TaTiSr2O6 (I4/m) was studied in DFT (r2SCAN), where its total magnetic moment equals 0.00 μB per formula unit.
LiNbO3-type zinc tin trioxide (R3c) was studied in r2SCANh, where its total magnetic moment equals 0.00 μB per formula unit.
Pb2Tl2O3 (C2/c) was studied in DFT (r2SCAN), where its total magnetic moment equals 0.00 μB per formula unit.
BeTaHfSi (P21/m) was studied in DFT (r2SCAN), where its total magnetic moment equals 0.00 μB per formula unit.
Within DFT (r2SCAN), Cd2Cu3Co3N2 (P-4m2) (remark: another spin order may be lower) is found to have a total magnetic moment of 2.98 μB per formula unit.
Cd4Al6O12Te (I-43m) was studied in r2SCAN+rVV10, where its total magnetic moment equals 0.00 μB per formula unit.
RuBaO4 (P21/c) was studied in DFT (r2SCAN), where its total magnetic moment equals 0.00 μB per formula unit.
CuAu-I ordered GaInAs2 (P-4m2) was studied in hybrid DFT (HSE06), where its total magnetic moment equals 0.00 μB per formula unit.
Pt5Y (P6/mmm) was studied in DFT (r2SCAN), where its total magnetic moment equals 0.00 μB per formula unit.
Within WC, Y3MnAl3SiGe (P-6) (remark: another spin order may be lower) is found to have a total magnetic moment of 1.73 μB per formula unit.
Within SCAN, Mn2CoSn (F-43m) (remark: other calculations of this phase find no net moment) is found to have a total magnetic moment of 9.02 μB per formula unit.
AlCo4B (I422) was studied in vdW-DF (remark: another spin order may be lower), where its total magnetic moment equals 4.05 μB per formula unit.
Ni6Rh3Co3Zr4 (Fmmm) was studied in BEEF-vdW (remark: another spin order may be lower), where its total magnetic moment equals 3.73 μB per formula unit.
Within DFT (r2SCAN), Ba3CaBr8 (P-43m) is found to have a total magnetic moment of 0.00 μB per formula unit.
PdCo (C2/m) was studied in DFT (r2SCAN) (remark: another spin order may be lower), where its total magnetic moment equals 2.36 μB per formula unit.
Within DFT (LDA), MnRu2Nb (Fm-3m) (remark: other calculations of this phase find no net moment) is found to have a total magnetic moment of 3.99 μB per formula unit.
Ru3Ge (Pm-3m) was studied in BLYP (remark: doubtful; another spin order may be lower), where its total magnetic moment equals 0.81 μB per formula unit.
Within DFT (LDA), Sn3VSe8 (P-3m1) (remark: another spin order may be lower) is found to have a total magnetic moment of 1.11 μB per formula unit.
PbIn2 (P-3m1) was studied in DFT-PBEsol, where its total magnetic moment equals 0.00 μB per formula unit.
Pb8Tc2O11 (P4/nnc) was studied in DFT (r2SCAN), where its total magnetic moment equals 0.00 μB per formula unit.
Within DFT (r2SCAN), Ni7H8 (Fm-3m) is found to have a total magnetic moment of 0.00 μB per formula unit.
Within hybrid DFT (HSE06), FeMgGe2O6 (R3) is found to have a total magnetic moment of 0.00 μB per formula unit.
dihydrogen monoxide ice X was studied in DFT (r2SCAN), where its total magnetic moment equals 0.00 μB per formula unit.
NiFeO2 (P4/mmm) was studied in DFT-PBE (remark: another spin order may be lower), where its total magnetic moment equals 6.00 μB per formula unit.
SnIrFeMg (F-43m) was studied in DFT (r2SCAN) (remark: another spin order may be lower), where its total magnetic moment equals 2.37 μB per formula unit.
Within DFT (r2SCAN), FeVB2 (Imma) is found to have a total magnetic moment of 2.0 μB per formula unit.
MgAg2SiSe4 (I-42m) was studied in r2SCAN+rVV10, where its total magnetic moment equals 0.00 μB per formula unit.
MnPd8 (I4/mmm) was studied in HSEsol, where its total magnetic moment equals 7.39 μB per formula unit.
Within DFT (r2SCAN), Ga5Pb (Cmmm) is found to have a total magnetic moment of 0.00 μB per formula unit.
Within DFT (r2SCAN), Pd2Ni13 (P-1) is found to have a total magnetic moment of 10.15 μB per formula unit.
Within DFT (r2SCAN), Nb3Ni2 (I4/mmm) is found to have a total magnetic moment of 0.00 μB per formula unit.
Within DFT (r2SCAN), Ni4Cu4Fe (I4/mmm) (remark: another spin order may be lower) is found to have a total magnetic moment of 5.18 μB per formula unit.